First-principles data

ordered TiI0.5Cl2.5 (Amm2, no. 38) by r2SCAN+U+rVV10 → Ti spin moment magnitude (with SOC) 0.75 Bohr magnetons